Simulation summary

As$_{2}$Se$_{3}$SiY$_{6}$ (No. 12); r²SCAN; second-order elastic constant C$_{11}$ 174 GPa; second-order elastic constant C$_{12}$ 27.9 GPa; second-order elastic constant C$_{13}$ 31.7 GPa; second-order elastic constant C$_{22}$ 146 GPa; second-order elastic constant C$_{23}$ 63.3 GPa; second-order elastic constant C$_{33}$ 139 GPa
GeHfS$_{3}$ (No. 62); r²SCAN+rVV10; second-order elastic constant C$_{11}$ 39.1 GPa; second-order elastic constant C$_{12}$ 19.7 GPa; second-order elastic constant C$_{13}$ 18.5 GPa; second-order elastic constant C$_{22}$ 120 GPa; second-order elastic constant C$_{23}$ 12.0 GPa; second-order elastic constant C$_{33}$ 29.1 GPa